{"formula": "(010)-oriented CuAlTeSe surface", "sg": "Cc", "xc": "HSE06, as a correction to r²SCAN+rVV10", "surface HSE06 ionisation potential (IP) [eV]": 5.74, "surface HSE06 electron affinity [eV]": 3.53}
{"formula": "(-112)-oriented GdLuGaAlO6 surface", "sg": "P-1", "case": "against: GaN", "xc": "HSE06, as a correction to r²SCAN", "remark": "about 0.3 eV less on a face of like energy", "surface HSE06 ionisation potential (IP) [eV]": 7.97, "surface HSE06 electron affinity [eV]": 1.26}
{"formula": "(101)-oriented FrCsS surface", "sg": "P4/nmm", "xc": "HSE06, as a correction to r²SCAN+rVV10", "surface HSE06 ionisation potential (IP) [eV]": 3.11, "depth of the HSE06 conduction band edge below the vacuum level at the most stable surface [eV]": 0.53}
{"formula": "(100)-oriented Sb2Se2S surface", "sg": "Pnma", "xc": "HSE06, as a correction to r²SCAN+rVV10", "surface HSE06 ionisation potential (IP) [eV]": 5.53, "surface HSE06 electron affinity [eV]": 4.14}
{"formula": "(100)-oriented Sr2FeSbO6 surface", "sg": "C2/m", "xc": "HSE06, as a correction to r²SCAN+rVV10", "remark": "from the mean of two faces 2.2 eV apart; about 1.6 eV more on a face of like energy", "surface HSE06 ionisation potential (IP) [eV]": 5.49, "surface HSE06 electron affinity [eV]": 2.02}
{"formula": "(001)-oriented Cu2CdGeTeSe3 surface", "sg": "Cm", "xc": "HSE06, as a correction to r²SCAN+rVV10", "remark": "from the mean of two faces 0.3 eV apart", "surface HSE06 ionisation potential (IP) [eV]": 5.12, "surface HSE06 electron affinity [eV]": 4.33}